r²SCAN gives TmPtAl in Pnma a temperature coefficient of resistance (TCR) at room temperature of 0.36 % per K, a resistivity ρ at T = 77 K of 5.1 uOhm cm, an electrical resistivity ρ at room temperature of a 8 nm wire oriented along the most favourable of the three axes of 37 uOhm cm, a current-weighted MFP at room temperature of 8.0 nm, a Drude relaxation time at room temperature of 12 fs and a Wiedemann–Franz estimate of κ$_e$ at room temperature of 27 W/m-K.

r²SCAN gives YNi$_4$Si in No. 65 a temperature coefficient of resistance (TCR) at room temperature of 0.38 % per K, a resistivity ρ at T = 77 K of 1.8 uOhm cm, an electrical resistivity ρ at room temperature of a 8 nm wire oriented along the most favourable of the three axes of 23 uOhm cm, a current-weighted MFP at room temperature of 8.5 nm, a Drude relaxation time at room temperature of 17 fs and a Wiedemann–Franz estimate of κ$_e$ at room temperature of 49 W/m-K.